We ran vdW-DF3-opt2 on Hg3As2Cl2 (P-1) and found that its average volume per atom is 28.7 Å³/atom. We ran AM05 on the Ba-Au-Ni compound BaAu3Ni2 (P6/mmm) and found that its average volume per atom is 18.5 Å³/atom. We ran r2SCAN+rVV10 on Cs3Bi2ScS6 (C2/m) and found that its average volume per atom is 28.6 Å³/atom. When the Mn-Co-Ga compound Mn2Co4Ga (P21/m) is calculated with r²SCAN, the average volume per atom is 12.0 Å³/atom.